First-principles data

DFT (r2SCAN) run on TiNbNi2 (Pm) finished: magnetization M = 0.00 μB/atom
r2SCAN shifted to the HSE06 gap run on wurtzite BP (P6_3mc) finished: computed absorption onset relative to the band gap = 2.13 eV, energy at which direct absorption first reaches 10 per micrometre = 4.59 eV, optical absorption coefficient for vertical transitions at a wavelength of 589 nm = 0.00 per μm, theoretical maximum power conversion efficiency of a 0.5 μm thick solar cell from direct absorption = 0.2 %
r2SCAN+rVV10 run on amorphous Al54B46 oxide (remark: a learned potential made the glass) finished: harmonic phonon specific heat at 100 K = 0.266 kJ/(kg K), harmonic phonon specific heat at 150 K = 0.436 kJ/(kg K), harmonic phonon specific heat at 200 K = 0.588 kJ/(kg K), harmonic phonon specific heat at 250 K = 0.718 kJ/(kg K), harmonic phonon specific heat at 300 K = 0.827 kJ/(kg K), harmonic phonon specific heat at 400 K = 0.990 kJ/(kg K)
r2SCAN+rVV10 with HSE06 band edges run on face-centered cubic Pt (110)/orthorhombic Ca3VN3 (001) interface, coincidence cell 3 (remark: this method failed a lab check: a barrier's change between two metals on one substrate) finished: barrier height ΦBn = 1.30 eV, barrier height ΦBp = 0.603 eV
DFT (r2SCAN) run on RbGaSiO4 (P31c) finished: hull distance = 6 meV atom⁻¹, E_coh per atom = 5.35 eV atom⁻¹, density = 3.79 g cm⁻³
r2SCAN+SOC run on NaAgF6 (R-3) finished: computed minimum direct band gap = 2.082 eV
r2SCAN+rVV10 run on MgCd3Te4 (P-43m) finished: avg. Bader vol. (Mg) = 7.6 Å³, avg. Bader vol. (Cd) = 24.5 Å³, avg. Bader vol. (Te) = 48.2 Å³
DFT (r2SCAN) run on Zr2MnGe2 (P4/mbm) finished: absorption cross section per unit volume of a small sphere in water from 400 to 700 nm = 13 μm²/μm³, absorption cross section per unit volume of a small sphere in water from 700 to 1350 nm = 5.2 μm²/μm³
hybrid DFT (HSE06) run on CaV5O7 (P2_1/c) finished: computed band gap = 0.92 eV
hybrid DFT (HSE06) run on Cu2GeTe2S (Cmc2_1), temperature: 300 finished: highest principal lattice thermal conductivity at 300 K from the Peierls–Boltzmann equation with the HSE06 hybrid functional = 4.46 W m-1 K-1, directionally averaged lattice thermal conductivity κL of the isotopically pure crystal at 300 K from the HSE06 phonon BTE = 4.07 W m-1 K-1, relative contribution of four-phonon processes to the scattering of heat-carrying modes at 300 K, from the Boltzmann transport equation with HSE06 = 12.4 %, thermal-conductivity-weighted median phonon mean free path at 300 K from HSE06 BTE calculations = 116.5 nm, phonon thermal conductivity along a at 300 K from the BTE with HSE06 force constants = 3.67 W m-1 K-1, κL along b at 300 K (BTE, HSE06) = 3.95 W m-1 K-1
phonons at Γ and the response to a field (r2SCAN+rVV10) run on Al2SbAs (I-42d) finished: DC dielectric constant specified in the AMSET settings = 11.0, ħω_po = 45 meV
DFT (r2SCAN) run on Rb2NaAl3F12 (P2_1/m) finished: conduction-band effective mass = 0.54 m0
r2SCAN+rVV10 shifted to the HSE06 gap run on TiSn(PO4)2 (P2_1/m) finished: refractive index in the long-wavelength limit = 1.99, electronic dielectric constant = 3.94, refractive index at 589 nm = 2.09, birefringence in the long-wavelength limit = 0.130, birefringence (λ = 589 nm) = 0.179, Abbe number = 10
DFT (r2SCAN) run on HfSn2 (P6_222) finished: computed electronic band gap Eg with SOC included = 0.00 eV
DFT (r2SCAN) run on Na3NbOF6 (P2_12_12_1) finished: avg. Bader vol. (Na) = 8.2 Å³, avg. Bader vol. (Nb) = 8.7 Å³, avg. Bader vol. (O) = 16.3 Å³, avg. Bader vol. (F) = 14.3 Å³
DFT (r2SCAN) run on RhCu4Al5 (P4/m) finished: unit-cell parameter a = 6.580 Å, cell parameter along the c axis = 2.995 Å, density = 6.301 g cm⁻³, average nearest-neighbor distance = 2.551 Å, min. internuclear distance = 2.550 Å
HSE06 with spin–orbit coupling run on BiAuOS (C2/m) finished: largest principal value of the undoped σ/τ tensor at 300 K = 1.4 ×10¹⁸ per Ω m s, largest principal value of the undoped σ/τ tensor at 600 K = 4.6 ×10¹⁸ per Ω m s, largest principal value of the undoped σ/τ tensor at 900 K = 8.6 ×10¹⁸ per Ω m s, undoped conductivity-to-relaxation-time ratio in the second most conductive principal direction at 300 K = 0.63 ×10¹⁸ per Ω m s, undoped conductivity-to-relaxation-time ratio in the second most conductive principal direction at 600 K = 2.4 ×10¹⁸ per Ω m s, undoped conductivity-to-relaxation-time ratio in the second most conductive principal direction at 900 K = 4.8 ×10¹⁸ per Ω m s
DFT (r2SCAN) run on Pd6Sn2Te (P-62m) finished: absorption cross section per unit volume of a small sphere in water from 400 to 700 nm = 22 μm²/μm³, absorption cross section per unit volume of a small sphere in water from 700 to 1350 nm = 5.2 μm²/μm³
hybrid DFT (HSE06) run on C18H10O4 (P-1) finished: computed Eg^dir = 2.14 eV, computed electronic band gap Eg with SOC included = 1.97 eV
r2SCAN+rVV10 run on TlIBr4 (C2/c) finished: computed min. direct gap (incl. SOC) = 1.12 eV
r2SCAN+rVV10 run on Mn2NbS6 (C2/m) finished: stiffness matrix element C46 = 21.6 GPa
DFT (r2SCAN) run on Ca2IrGa3 (P6_3/mmc) finished: Vzz(Ca) = 2.52 ×10²¹ V/m², asymmetry parameter of the electric field gradient at Ca = 0.00, magnitude of the Ca quadrupole coupling constant = 2.49 MHz, highest ν_NQR(Ca) = 0.533 MHz, Vzz(Ga) = -9.24 ×10²¹ V/m², asymmetry parameter of the electric field gradient at Ga = 0.16
DFT (r2SCAN) run on Ti3MnC4 (Pm-3m) finished: density = 5.19 g cm⁻³, signed distance to the hull of all other phases (positive above) = 110 meV atom⁻¹, E_coh per atom = 6.61 eV atom⁻¹, density of states at the Fermi level = 0.10 per eV per atom
DFT (PBEsol) run on Mg2Hg2Zn3S7 (Cm) finished: conduction-band effective mass = 0.16 m0
WC run on RbAg2AuS2 (C2/m), +1.6% biaxial strain in the (010) plane finished: computed band gap = 1.61 eV
hybrid DFT (HSE06) run on HfZrO4 (Pc), defect pair of a lanthanum atom occupying a hafnium lattice site and an aluminum atom occupying a hafnium lattice site, ordered alloy structure (remark: the host may rearrange around Al_Hf–La_Hf(+2)) finished: spin magnetic moment in the +2 charge state = 2 μ_B
DFT (r2SCAN) run on ThHfZr2C4 (R3m) finished: bulk modulus K = 202 GPa
r2SCAN+rVV10 run on AgRh4Ti5 (P4/mmm) finished: atomic volume = 15.1 Å^3/atom
r2SCAN+rVV10 run on NiCr2Te6 (P-31m) finished: PDOS(EF) of nickel 3d orbitals per eV per atom of Ni = 0.23, PDOS(EF) of chromium 3d orbitals per eV per atom of Cr = 0.27, PDOS(EF) of tellurium 5s orbitals per eV per atom of Te = 0.008, PDOS(EF) of tellurium 5p orbitals per eV per atom of Te = 0.46
DFT (r2SCAN) run on BaCaLa (P4/nmm) finished: smallest lanthanum–lanthanum separation d_min = 3.71 Å, first-neighbor distance r(Ca–La) = 3.93 Å, smallest barium–barium separation d_min = 4.05 Å
r2SCAN with HSE06 band edges run on Zn3BeSe4 (P-43m), zinc antisite on the beryllium site, in the growth environment that most promotes this defect finished: charge-state 0 formation energy (EF at the VB maximum) = -0.10 eV
DFT (r2SCAN) run on Bi2InO4F (C2/m) (remark: elastically unstable) finished: stiffness matrix element C44 = 42.7 GPa, stiffness matrix element C55 = 69.2 GPa, stiffness matrix element C66 = 17.0 GPa, stiffness matrix element C15 = 23.7 GPa, stiffness matrix element C25 = 28.9 GPa, stiffness matrix element C35 = 26.7 GPa